According to PET-MAD-S 1.6 (machine-learned potential), InAs has a volume of the conventional unit cell (Z = 4) of 227.3 Å³. According to r2SCAN meta-GGA, ordered SrMg₀.₂₅Zn₀.₇₅ (Pmm2, No. 25) has a unit cell volume (8 atoms) of 267.0 Å³ and a volume per atom of 33.37 Å³. According to rVV10, ordered Sn₀.₅Ge₀.₅O (P4mm, No. 99) has a unit cell volume of 67.22 Å³ and a number of atoms in the cell of 4. At the PBE+D3(BJ) level, HfZr3S2Se6 (Pm) shows a cell volume of 284.7 Å³, a number of formula units Z of 1 and a volume per atom of 23.72 Å³. At the AM05 level, CsCl-type InLa (Pm3̄m, No. 221) shows a unit cell volume (Z = 1) of 59.35 Å³. According to TM, AlB2-type LuB₂ has a unit cell volume of 32.49 Å³ and a number of formula units Z of 1. At the r2SCAN meta-GGA level, PrEu₂ (I4/mmm, No. 139) shows a unit cell volume of 240.4 Å³, a number of atoms in the cell of 6 and a volume per atom of 40.07 Å³. According to r²SCAN+rVV10, Ga3As2P (I-4m2) has a volume of the conventional unit cell (Z = 2) of 259.9 Å³. At the PET-OMAD-S+D3(BJ) (machine-learned potential) level, Sb2Se2S (C2/m) shows a unit-cell volume (10 atoms) of 239.5 Å³. According to r2SCAN meta-GGA, RbCuC2 (P4/mmm) has a cell volume of 99.62 Å³ and a number of atoms in the cell of 4. At the DFT (PBEsol) level, 9R Cu shows a volume of the conventional unit cell (hexagonal axes) of 101.8 Å³, a number of atoms in the cell of 9 and a volume per atom of 11.31 Å³. At the PET-OMat-S (machine-learned potential) level, Ge₂BiSbTe₅ (Cm, No. 8) shows a volume of the conventional unit cell of 600.6 Å³, a number of formula units Z of 2 and a volume per atom of 33.37 Å³. According to HSE06 hybrid DFT, Ba₂NdSbO₆ (R3̄, No. 148) has a unit cell volume (hexagonal axes) of 471.3 Å³, a number of atoms in the cell of 30 and a volume per atom of 15.71 Å³. According to r²SCAN+rVV10, LaReO₄(CO₃) (Iba2, No. 45) has a conventional cell volume of 1290 Å³ and a number of atoms in the cell of 80. At the r²SCAN+rVV10 level, Ti3PtP2 (P-6m2) shows a cell volume of 95.88 Å³ and a number of atoms in the cell of 6. At the HSE06 hybrid DFT level, Cu₄Si₄As₄SeS₃ (Pm, No. 6) shows a unit-cell volume of 315.4 Å³, a number of formula units Z of 1 and a volume per atom of 19.71 Å³.